Calculated properties

According to PBEsol+DMFT at 600 K with a fixed double counting, paramagnetic, hexagonal Mn3 Ti1 V1 Zr1 [P6₃mc] (double counting: fixed, bands: pbesol, kelvin: 600) has a DMFT spectral gap in the paramagnetic state of 0.0 eV, a correlation-induced mass enhancement calculated with DMFT of 1.80, a DMFT electronic specific heat coefficient per formula unit of 39.1 mJ/(mol K²), a max. long-lived local moment m_z (DMFT, PM phase) of 0.90 Bohr magnetons and a max. local √⟨m_z²⟩ (DMFT) of 2.30 Bohr magnetons.

According to DFT-LDA, trigonal Pt3 Se10 Sn1 Ti1 [P3m1] (P = 1.5 GPa) has a cell volume per atom of 20 A^3/atom.

According to DFT (r2SCAN), monoclinic Hf1 S1 Sb1 [C2/m] has a reflectance dip wavelength of 720 nm and a dip reflectance of 42 %.

According to r2SCAN with HSE06 band edges, Mg at the Li position in monoclinic Hf1 Li2 O3 [C2/c] (Wyckoff position 4e at (0, 0.24, 0.25)) (remark: further charges may be stable) has a number of unpaired electrons in the +1 charge state of 0.00 and a number of unpaired electrons in the 0 charge state of 1.